Simulation summary

r²SCAN run on ScAl(BO3)2 [R-3] finished: bulk modulus B0 = 200 GPa
r²SCAN+rVV10 run on NiTe [R3̄m, No. 166] finished: bulk modulus B0 = 47 GPa; vs measured: NiTe (P63/mmc): bulk modulus = 103 GPa